Simulation summary

DFT-PBEsol run on potassium gold sulfide KAuS [Cmcm, no. 63] finished: volume of the unit cell (Z = 4) = 322.8 Å³, volume per atom = 26.90 Å³
DFT-r2SCAN run on GaPSi2 [I-42d, no. 122] finished: volume of the unit cell (Z = 4) = 319.8 Å³, volume per atom = 19.99 Å³
r2SCAN+rVV10 run on Ba2Cu intermetallic [P-3m1, no. 164] finished: unit cell volume = 140.2 Å³, number of formula units Z = 1
MACE-MPA-0 (machine-learned potential) run on Au (gold) [Cmcm, no. 63] (remark: doubtful) finished: cell volume V (4 atoms) = 72.37 Å³
DFT-r2SCAN run on calcium rhodium arsenide Ca3Rh2As2 [Pbcm, no. 57] finished: volume of the unit cell (Z = 4) = 588.3 Å³, volume per atom = 21.01 Å³
BEEF-vdW run on CsLi3Bi2 [P63/mmc] finished: volume of the conventional unit cell (12 atoms) = 385.1 Å³
DFT-PBEsol run on CrSn3 [I4/mmm] finished: unit cell volume (Z = 4) = 366.1 Å³, volume per atom = 22.88 Å³
optB86b-vdW run on Bi3SbSe6 [R-3m, no. 166] finished: cell volume V (hexagonal axes) = 1704 Å³, number of atoms in the cell = 60
DFT-PBEsol run on AlAuGeSe4 [I-4, no. 82] finished: unit-cell volume = 336.6 Å³, number of formula units Z = 2, volume per atom = 24.04 Å³
DFT-r2SCAN run on tungsten ruthenium oxide WRuO4 [Cmmm, no. 65] finished: volume of the conventional unit cell (12 atoms) = 131.1 Å³, volume per atom = 10.93 Å³
SevenNet-0 (machine-learned potential) run on BaGd2O3 [C2/m] finished: cell volume V = 205.2 Å³, number of atoms in the cell = 12
RPBE run on cubic cobalt hexafluorozirconate (remark: not the ground state) finished: conventional cell volume = 556.8 Å³, number of formula units Z = 4
r2SCAN+U run on cadmium uranium fluoride CdUF6 [Fm-3m, no. 225] finished: unit cell volume = 685.1 Å³, number of formula units Z = 4
DFT-r2SCAN run on ordered Ga0.25Al0.75N [P3m1, no. 156] finished: unit cell volume = 85.21 Å³, number of atoms in the cell = 8
rMS-RPBEl run on trigonal barium disilicide [P-3m1, no. 164] finished: volume of the unit cell = 77.19 Å³, number of atoms in the cell = 3, volume per atom = 25.73 Å³
DFT-r2SCAN run on cubic perovskite CsCdF3 [Pm-3m] finished: cell volume = 90.39 Å³, number of formula units Z = 1
DFT-HSE06 run on BeCd4Se3Te2 [Imm2] finished: volume of the unit cell (Z = 2) = 573.8 Å³, volume per atom = 28.69 Å³
LAK run on ScAlN2 [R3m] finished: conventional cell volume (hexagonal axes, 12 atoms) = 152.4 Å³
optB86b-vdW run on CsO8Te3Y [R-3, no. 148] finished: unit cell volume (hexagonal axes) = 1349 Å³, number of atoms in the cell = 78, volume per atom = 17.30 Å³
DFT-r2SCAN run on CCa2Co2Ge2 [C2/m, no. 12] finished: unit cell volume (Z = 2) = 231.7 Å³, volume per atom = 16.55 Å³
DFT (LDA) run on cadmium mercury telluride CdHgTe2 [P3m1, no. 156] finished: unit-cell volume = 134.0 Å³, number of formula units Z = 1
PET-OMat-S (machine-learned potential) run on Ni2FeAl intermetallic [Fm-3m, no. 225] finished: unit-cell volume = 188.1 Å³, number of atoms in the cell = 16, volume per atom = 11.76 Å³
DFT-r2SCAN run on MgHgAu4O8 [P2/c] finished: unit cell volume (28 atoms) = 352.5 Å³
DFT-PBEsol run on Ti2NbCoSi4 [Pmmm] finished: conventional cell volume = 108.6 Å³, number of atoms in the cell = 8, volume per atom = 13.58 Å³
OFR2 run on AlAsBSb [R3m, no. 160] finished: unit-cell volume (hexagonal axes, 12 atoms) = 252.9 Å³
DFT-r2SCAN run on BeZnGe2As4 [I-4] finished: cell volume (16 atoms) = 338.6 Å³
MACE-MPA-0 (machine-learned potential) run on AsAuTe [C2/m, no. 12] finished: volume of the unit cell = 306.3 Å³, number of atoms in the cell = 12
DFT-r2SCAN run on Dy5Rh6Sn18 intermetallic [F-43m, no. 216] finished: cell volume (116 atoms) = 2698 Å³, volume per atom = 23.26 Å³
DFT-r2SCAN run on zinc tantalum oxide ZnTaO3 [P-1, no. 2] finished: unit cell volume (Z = 2) = 136.9 Å³, volume per atom = 13.69 Å³
r2SCAN+rVV10 run on I4MgS8Sb6 [P-1, no. 2] finished: unit cell volume = 538.5 Å³, number of atoms in the cell = 19
DFT-PBEsol run on indium aluminum gallium antimonide In3Al2GaSb6 [P31m, no. 157] finished: unit-cell volume (12 atoms) = 379.9 Å³
DFT-r2SCAN run on Hf2Zr6C3 [R-3m] finished: unit cell volume (hexagonal axes, 33 atoms) = 589.4 Å³